## brezinaite (Cr₃S₄) (space group C2/m, #12)
r²SCAN results
hull distance: 0.0 meV atom⁻¹
cohesive energy per atom: 4.20 eV atom⁻¹
DOS at E_F: 0.19 per eV per atom
band-structure Sommerfeld coefficient γ_band: 3.08 mJ/(mol K²)
mass density: 4.03 g/cc
experimental value: density = 4.16 g/cm³

## tetragonal V₂MoIr₉ (space group P4/mmm, #123)
PBEsol+DMFT results
electronic heat capacity coefficient: 20.51 mJ/(mol K²)

## Pt₃Au₂, (0001)-oriented slab, approx. thickness: 12 Å, orientation: {111} (parent cubic basis), substitution: Pd for outermost Pt
PBEsol+DMFT results
electronic heat capacity coefficient: 9.970 mJ/(mol K²)

## orthorhombic Ti₄AgAu₅ (space group Cmmm, #65)
PBEsol+DMFT results
electronic heat capacity coefficient: 42.59 mJ/(mol K²)

## BaRu2O6 (space group P-31m)
r²SCAN results
isochoric heat capacity C_V at T = 50 K: 34.2 J/(mol K)
isochoric heat capacity C_V at T = 100 K: 72.9 J/(mol K)
isochoric heat capacity C_V at T = 200 K: 135.9 J/(mol K)
isochoric heat capacity C_V at T = 298 K: 171.9 J/(mol K)
isochoric heat capacity C_V at T = 600 K: 208.8 J/(mol K)
isochoric heat capacity C_V at T = 1000 K: 218.7 J/(mol K)

## TmNi10Si2 (space group P4/nmm)
r²SCAN results
hull distance: 6 meV atom⁻¹
DOS at E_F: 0.75 per eV per atom
band-structure Sommerfeld coefficient γ_band: 23.0 mJ/(mol K²)
mass density: 8.98 g/cc
total mag. moment w/o 4f contribution: 0.65 μB per formula unit

## cubic Ba₂MgRuO₆ (space group Fm-3m, #225)
r²SCAN results
hull distance: 0.0 meV atom⁻¹
cohesive energy per atom: 5.28 eV atom⁻¹
DOS at E_F: 0.56 per eV per atom
band-structure Sommerfeld coefficient γ_band: 13.2 mJ/(mol K²)
mass density: 6.30 g/cc

## rhombohedral MgGaGe (space group R-3m, #166)
r²SCAN results
hull distance: 127 meV atom⁻¹
cohesive energy per atom: 2.86 eV atom⁻¹
DOS at E_F: 0.24 per eV per atom
band-structure Sommerfeld coefficient γ_band: 1.74 mJ/(mol K²)
mass density: 4.41 g/cc

## tetragonal CaPt₂Al₉ (space group I4₁/amd, #141)
r²SCAN results
hull distance: 90 meV atom⁻¹
cohesive energy per atom: 4.35 eV atom⁻¹
DOS at E_F: 0.30 per eV per atom
band-structure Sommerfeld coefficient γ_band: 8.6 mJ/(mol K²)
mass density: 5.51 g/cc
E_form (SOC): -0.534 eV atom⁻¹

## monoclinic TiMo₃B₈ (space group P2₁/m, #11)
r2SCAN, quasi-harmonic to first order, at constant pressure, with the electrons' part, if any results
C_P (r²SCAN, T = 300 K): 196 J/(mol K)

## NbNi2Si2 (space group I4/mmm)
GGA-PBEsol results
lowest ω_opt(Γ) (< 0 if imaginary): 161.6 cm⁻¹
mean linear expansion coefficient α at room temperature: 7.955 ×10⁻⁶ K⁻¹
average Grüneisen parameter at room temperature: 1.740
C_P(T = 300 K): 110.25 J/(mol K)
absolute entropy at 298.15 K: 122.35 J/(mol K)

## tetragonal BaRhIrGe₂ (space group I-4m2, #119)
r²SCAN results
hull distance: 0.0 meV atom⁻¹
cohesive energy per atom: 5.24 eV atom⁻¹
DOS at E_F: 0.21 per eV per atom
band-structure Sommerfeld coefficient γ_band: 2.50 mJ/(mol K²)
mass density: 8.97 g/cc
E_form (SOC): -0.756 eV atom⁻¹

## monoclinic MnPd₆Cu₃ (space group P2₁/m, #11)
r²SCAN results
hull distance: 25 meV atom⁻¹
cohesive energy per atom: 4.15 eV atom⁻¹
DOS at E_F: 0.59 per eV per atom
band-structure Sommerfeld coefficient γ_band: 13.9 mJ/(mol K²)
mass density: 10.54 g/cc

## Ag4Br5Cl2 (space group P-1)
r2SCAN+rVV10 results
hull distance: 75 meV atom⁻¹
cohesive energy per atom: 2.41 eV atom⁻¹
DOS at E_F: 0.46 per eV per atom
band-structure Sommerfeld coefficient γ_band: 11.9 mJ/(mol K²)
mass density: 5.04 g/cc

## monoclinic Cr₂MoF₈ (space group C2/m, #12)
r2SCAN+U results
hull distance: 96 meV atom⁻¹
DOS at E_F: 0.09 per eV per atom
band-structure Sommerfeld coefficient γ_band: 2.4 mJ/(mol K²)
mass density: 4.20 g/cc

## BaAu6Al (space group R-3m)
r²SCAN results
hull distance: 51 meV atom⁻¹
cohesive energy per atom: 3.72 eV atom⁻¹
DOS at E_F: 0.22 per eV per atom
band-structure Sommerfeld coefficient γ_band: 4.16 mJ/(mol K²)
mass density: 12.41 g/cc
E_form (SOC): -0.441 eV atom⁻¹

## rhombohedral Mg₂AlCr₃S₈ (space group R-3m, #166)
r²SCAN results
isochoric heat capacity C_V at T = 50 K: 36 J/(mol K)
isochoric heat capacity C_V at T = 100 K: 134 J/(mol K)
isochoric heat capacity C_V at T = 200 K: 259 J/(mol K)
isochoric heat capacity C_V at T = 298 K: 304 J/(mol K)
isochoric heat capacity C_V at T = 600 K: 337 J/(mol K)
isochoric heat capacity C_V at T = 1000 K: 344 J/(mol K)

## orthorhombic TaRuCoNi (space group Pmmm, #47)
PBEsol+DMFT results
electronic heat capacity coefficient: 18.068 mJ/(mol K²)

## LaMnO4 (space group P21/c)
r2SCAN+U results
isochoric heat capacity C_V at T = 50 K: 23.4 J/(mol K)
isochoric heat capacity C_V at T = 100 K: 57.0 J/(mol K)
isochoric heat capacity C_V at T = 200 K: 95.4 J/(mol K)
isochoric heat capacity C_V at T = 298 K: 114.6 J/(mol K)
isochoric heat capacity C_V at T = 600 K: 137.4 J/(mol K)
isochoric heat capacity C_V at T = 1000 K: 145.2 J/(mol K)

## Ni2Si (space group Pmmn)
PBEsol+DMFT results
electronic heat capacity coefficient: 3.033 mJ/(mol K²)

## hexagonal Th₂AuSi₃ (space group P-6m2, #187)
r²SCAN results
hull distance: 0.0 meV atom⁻¹
cohesive energy per atom: 5.69 eV atom⁻¹
DOS at E_F: 0.36 per eV per atom
band-structure Sommerfeld coefficient γ_band: 5.16 mJ/(mol K²)
mass density: 9.69 g/cc
E_form (SOC): -0.824 eV atom⁻¹

## trigonal Y₃BiP₂ (space group P-3m1, #164)
r2SCAN+rVV10 results
hull distance: 36 meV atom⁻¹
cohesive energy per atom: 5.38 eV atom⁻¹
DOS at E_F: 0.25 per eV per atom
band-structure Sommerfeld coefficient γ_band: 3.54 mJ/(mol K²)
mass density: 5.91 g/cc
E_form (SOC): -1.603 eV atom⁻¹

## monoclinic LaRuGe₂ (space group P2₁/m, #11)
PBEsol+DMFT results
electronic heat capacity coefficient: 3.696 mJ/(mol K²)

## Hf2ZrFe9 (space group R-3m)
r²SCAN results
hull distance: 25 meV atom⁻¹
cohesive energy per atom: 5.19 eV atom⁻¹
DOS at E_F: 0.39 per eV per atom
band-structure Sommerfeld coefficient γ_band: 11.2 mJ/(mol K²)
mass density: 9.37 g/cc
E_form (SOC): -0.162 eV atom⁻¹

## trigonal SrCa₂Sb₂ (space group P-3m1, #164)
GGA-PBEsol results
lowest ω_opt(Γ) (< 0 if imaginary): 74.53 cm⁻¹
direction-averaged optical dielectric constant: 8.283
mean linear expansion coefficient α at room temperature: 12.93 ×10⁻⁶ K⁻¹
average Grüneisen parameter at room temperature: 1.048
C_P(T = 300 K): 122.25 J/(mol K)
absolute entropy at 298.15 K: 208.70 J/(mol K)

## monoclinic La₂MnTiS₆ (space group P2₁/c, #14)
r²SCAN results
isochoric heat capacity C_V at T = 50 K: 64 J/(mol K)
isochoric heat capacity C_V at T = 100 K: 144 J/(mol K)
isochoric heat capacity C_V at T = 200 K: 211 J/(mol K)
isochoric heat capacity C_V at T = 298 K: 231 J/(mol K)
isochoric heat capacity C_V at T = 600 K: 245 J/(mol K)
isochoric heat capacity C_V at T = 1000 K: 248 J/(mol K)

## tetragonal Fe₂TiSi (space group P4/mmm, #123)
r²SCAN results
hull distance: 114 meV atom⁻¹
cohesive energy per atom: 5.08 eV atom⁻¹
DOS at E_F: 0.06 per eV per atom
band-structure Sommerfeld coefficient γ_band: 0.52 mJ/(mol K²)
mass density: 6.90 g/cc

## monoclinic TiMoS₃ (space group P2₁/m, #11)
r²SCAN results
hull distance: 30 meV atom⁻¹
cohesive energy per atom: 5.07 eV atom⁻¹
DOS at E_F: 0.35 per eV per atom
band-structure Sommerfeld coefficient γ_band: 4.20 mJ/(mol K²)
mass density: 4.70 g/cc

## tetragonal Y₅Pt₂Bi (space group I4/mcm, #140)
r²SCAN results
hull distance: 8 meV atom⁻¹
cohesive energy per atom: 5.31 eV atom⁻¹
DOS at E_F: 0.80 per eV per atom
band-structure Sommerfeld coefficient γ_band: 15.20 mJ/(mol K²)
mass density: 8.25 g/cc
E_form (SOC): -1.013 eV atom⁻¹

## rhombohedral BiNbSe₂ (space group R-3m, #166)
r²SCAN results
hull distance: 123 meV atom⁻¹
cohesive energy per atom: 4.07 eV atom⁻¹
DOS at E_F: 0.54 per eV per atom
band-structure Sommerfeld coefficient γ_band: 5.12 mJ/(mol K²)
mass density: 7.75 g/cc
E_form (SOC): -0.637 eV atom⁻¹

## monoclinic Ca₂Ir₂Si (space group C2/c, #15)
r²SCAN results
hull distance: 0.0 meV atom⁻¹
cohesive energy per atom: 5.42 eV atom⁻¹
DOS at E_F: 0.23 per eV per atom
band-structure Sommerfeld coefficient γ_band: 2.65 mJ/(mol K²)
mass density: 8.11 g/cc
E_form (SOC): -0.790 eV atom⁻¹

## BaNiZn (space group P63/mmc)
PBEsol+DMFT results
electronic heat capacity coefficient: 3.858 mJ/(mol K²)